DFT results

| formula | symmetry | system | functional | result |
|---|---|---|---|---|
| eta-carbide-type Ti3Cu3O(100) surface | - | top layer a half-occupied layer of Cu2O2, then 2 Cu | r2SCAN | displacement of surface copper atoms away from the middle of the slab -0.20 Å; displacement of surface oxygen atoms away from the middle of the slab -0.30 Å |
| VO(AsO4) | Pnma | (001) surface, ending in 2 O (out of VO2) over V (out of VO2), O, As, 4 O, As, O, VO2 and VO2 | r2SCAN | displacement of surface oxygen atoms away from the middle of the slab -0.08 Å |
| CrN(111) surface | Cmcm | top layer a half-occupied layer of Cr, then N | r2SCAN | displacement of surface chromium atoms away from the middle of the slab -0.23 Å |
| NbIr(001) surface | Pmma | top layer Nb, then 2 Ir | r2SCAN | displacement of surface niobium atoms away from the middle of the slab -0.22 Å |